DFT results

crystal  symmetry  method  plasma energy ħω_p [eV]  rms Fermi velocity [×10⁶ m/s]  total density of states at E_F (spin up + spin down) [per eV per atom]  electron–phonon mass-enhancement parameter λ  transport EPC parameter  phonon energy at which the cumulative transport electron-phonon coupling reaches half its total [meV]
Re3As7  Im-3m, no. 229  r2SCAN  1.7  0.16  0.73  1.31  1.27  14